Computed values

We ran r²SCAN+rVV10 on Fm-3m YB<sub>12</sub>(111) on top of P6<sub>3</sub>/mmc Ti(0001) and found that its smallest cross-interface atomic separation is 2.16 Å.